Computed values

[MACE-MPA-0+D3(BJ) (machine-learned potential)] Na₂N₂C₂SO (space group Pm): cell volume = 142.1 Å³, number of formula units Z = 1
[LAK] K₂P₃ (space group Fmmm): unit cell volume = 1142 Å³, number of formula units Z = 8, volume per atom = 28.55 Å³